Calculated properties

At the r²SCAN level, dinickel germanide (No. 189) ((0001) plane strained biaxially by -2%) shows a volume of 12 A^3/atom. At the r2SCAN with HSE06 band edges level, an O vacancy in Bi₇Ta₃O₁₈ (No. 12) (8j site at (0.19, 0.2, 0.92)) (remark: further charges may be stable; The perfect crystal gains by a distortion that a defect or a carrier set off in another calculation, so it is probably unstable at 0 K, and these numbers are for the undistorted form) shows a transition level ε(2+/0) measured from the VBM of 2.54 eV and a transition level ε(2+/0) measured down from the CBM of 1.00 eV.